Simulation summary

r2SCAN gives the La2MgO12Sr2Ti3 (11-2) surface (P1, #1) an E_surf of 1.26 J m⁻².